Computed values

monoclinic In2GaSn2 (space group C2/m, No. 12) | r²SCAN | unscreened free-carrier plasma energy ħω_p 8.83 eV | minimum unscreened ħω_p over polarizations 7.97 eV | lowest plasmon energy 12.31 eV | −Re(ε)/Im(ε) at a wavelength of 633 nm 2.1 | solar absorptance of an opaque sample 11 % | luminous transmittance of a 10 nm thick film 11 %
CaAgIn (space group P-62m) | r²SCAN | unscreened free-carrier plasma energy ħω_p 4.78 eV | minimum unscreened ħω_p over polarizations 4.20 eV | lowest plasmon energy 10.65 eV | −Re(ε)/Im(ε) at a wavelength of 633 nm 0.94 | solar absorptance of an opaque sample 31 % | luminous transmittance of a 10 nm thick film 34 %